First-principles data

According to mBEEF, RbKCaSnO4 (P2/m) has a unit cell volume of 126.0 Å³ and a number of atoms in the cell of 8.
According to MACE-MPA-0 (machine-learned potential), BaZrN₂ (R-3m, no. 166) has a cell volume (hexagonal axes, 12 atoms) of 193.6 Å³.
According to r2SCAN+rVV10, (NH₄)₂B₄O₇·H₂O (C2, no. 5) has a volume of the unit cell of 875.5 Å³ and a number of atoms in the cell of 96.
According to r2SCAN+rVV10, Li₄Ti₄NbVF₃₀ (I4₁/a, no. 88) has a cell volume V (160 atoms) of 2018 Å³ and a volume per atom of 12.61 Å³.
According to DFT-PBEsol, Ni2Ge (P63/mmc) has a conventional cell volume of 68.58 Å³, a number of atoms in the cell of 6 and a volume per atom of 11.43 Å³.
According to DFT (r2SCAN), MnNi₄ (Immm, no. 71) has a unit cell volume of 111.7 Å³ and a number of atoms in the cell of 10.
According to DFT (r2SCAN), PdIn2Te3 (R-3m) has a unit-cell volume (hexagonal axes, 18 atoms) of 489.6 Å³.
According to hybrid DFT (HSE06), Ti₂S (P6₃/mmc, no. 194) has a unit-cell volume (6 atoms) of 94.24 Å³.